First-principles data

r²SCAN+rVV10 run on AgScF₄ (P2₁/c, monoclinic) finished: volume = 13.8 Å³ per atom
LDA run on BaO (Fm-3m), on the lattice of SrO finished: harmonic mean of the directional hole effective masses = 0.743 m0